{"formula": "Au2PdSn", "sg": "P-6m2, #187", "xc": "PBEsol", "unit cell volume (4 atoms) [Å³]": 80.98}
{"formula": "RbKAuAs", "sg": "Amm2", "xc": "r2SCAN+D3(BJ)", "volume of the unit cell [Å³]": 484.6, "number of formula units Z": 4}
{"formula": "SrNiGe", "sg": "Cmce", "xc": "r2SCAN", "unit cell volume [Å³]": 551.5, "number of formula units Z": 8}
{"formula": "WAl5", "sg": "P6322, #182", "xc": "r2SCAN", "conventional cell volume (Z = 2) [Å³]": 181.2}
{"formula": "Cu2CrSiSe4", "sg": "I-42m", "xc": "r2SCAN", "cell volume V (16 atoms) [Å³]": 344.2, "volume per atom [Å³]": 21.51}
{"formula": "YV2Ru3", "sg": "P4/mmm", "xc": "MACE-MPA-0 (machine-learned potential)", "unit-cell volume (Z = 1) [Å³]": 94.76}
{"formula": "CaAg2GeSe4", "sg": "I222, #23", "xc": "r2SCAN+rVV10", "volume of the unit cell [Å³]": 389.8, "number of atoms in the cell": 16}
{"formula": "InAlS3", "sg": "Cc, #9", "xc": "HSE06+D3", "cell volume V [Å³]": 455.6, "number of formula units Z": 4, "volume per atom [Å³]": 22.78}
{"formula": "magnesium metavanadate", "sg": "C2/c, #15", "xc": "r2SCAN+U", "unit cell volume (36 atoms) [Å³]": 486.0}
{"formula": "carbon bisulfide", "sg": "Cmce, #64", "xc": "r2SCAN+rVV10", "unit cell volume [Å³]": 300.7, "number of formula units Z": 4}
{"formula": "ThMn2Ge2", "sg": "I4/mmm, #139", "xc": "r2SCAN", "unit cell volume [Å³]": 188.9, "number of formula units Z": 2}
{"formula": "LaAu2SbAs", "sg": "P4/nmm, #129", "xc": "PBEsol", "unit cell volume (Z = 2) [Å³]": 229.1}
{"formula": "NaSbF6", "sg": "Fm-3m", "xc": "PET-OMAD-S (machine-learned potential)", "cell volume V (32 atoms) [Å³]": 601.2}
{"formula": "Y2ScGaN4", "sg": "Fmmm", "xc": "MACE-MPA-0 (machine-learned potential)", "unit cell volume [Å³]": 817.7, "number of atoms in the cell": 64, "volume per atom [Å³]": 12.78}
{"formula": "Na2CdUTe4", "sg": "P2/m, #10", "xc": "r2SCAN+rVV10", "cell volume V [Å³]": 246.8, "number of atoms in the cell": 8, "volume per atom [Å³]": 30.85}
{"formula": "Sc2AlIn", "sg": "Fm-3m", "xc": "PBEsol", "unit cell volume [Å³]": 323.4, "number of atoms in the cell": 16}
{"formula": "Ta2Zn", "sg": "Fmmm, #69", "xc": "PBEsol", "volume of the unit cell (Z = 4) [Å³]": 197.9}
{"formula": "half-Heusler HfCoSb", "xc": "vdW-DF-cx", "cell volume V (12 atoms) [Å³]": 215.9, "volume per atom [Å³]": 17.99}
{"formula": "NiPd8Pt2", "sg": "C2/m, #12", "xc": "r2SCAN", "cell volume V [Å³]": 323.6, "number of formula units Z": 2}
{"formula": "cubic perovskite calcium titanium trioxide", "xc": "PET-OMat-S (machine-learned potential)", "unit cell volume [Å³]": 58.78, "number of atoms in the cell": 5}
{"formula": "hcp elemental ruthenium", "sg": "P63/mmc, #194", "xc": "GFN1-xTB (tight binding)", "unit cell volume (2 atoms) [Å³]": 28.13}
{"formula": "EuHI", "sg": "P4/nmm, #129", "xc": "r2SCAN+rVV10", "unit cell volume (Z = 2) [Å³]": 147.5}
{"formula": "Hf3Zr2Ge3", "sg": "Cmcm, #63", "xc": "r2SCAN", "unit cell volume [Å³]": 618.2, "number of atoms in the cell": 32, "volume per atom [Å³]": 19.32}
{"formula": "Be2Zn4TeSe5", "sg": "Cm, #8", "xc": "PET-OMAD-S+D3(BJ) (machine-learned potential)", "cell volume [Å³]": 498.3, "number of atoms in the cell": 24, "volume per atom [Å³]": 20.76}
{"formula": "InGaNSb", "sg": "R3m", "xc": "vdW-DF-cx", "cell volume (hexagonal axes) [Å³]": 266.1, "number of atoms in the cell": 12}
{"formula": "PtZnGe", "sg": "F-43m", "xc": "r2SCAN+rVV10", "unit cell volume (12 atoms) [Å³]": 204.8, "volume per atom [Å³]": 17.07}
{"formula": "calcium hydrogen difluoride", "sg": "I-42d, #122", "xc": "PBE", "conventional cell volume (Z = 4) [Å³]": 320.0}
{"formula": "C40 tungsten silicide", "xc": "PET-OMAD-S (machine-learned potential)", "volume of the conventional unit cell [Å³]": 119.9, "number of formula units Z": 3}
{"formula": "SrCaAu2Si2", "sg": "P-6m2, #187", "xc": "r2SCAN", "volume of the unit cell [Å³]": 130.0, "number of formula units Z": 1}
{"formula": "CsScSeTe", "sg": "Pmm2, #25", "xc": "PBE", "cell volume V [Å³]": 177.5, "number of atoms in the cell": 4}
{"formula": "HfIr", "sg": "P4/mmm, #123", "xc": "LDA", "cell volume V [Å³]": 33.00, "number of formula units Z": 1}
{"formula": "lithium metaniobate", "sg": "P21/m, #11", "xc": "r2SCAN+rVV10", "unit-cell volume (Z = 2) [Å³]": 115.1, "volume per atom [Å³]": 11.51}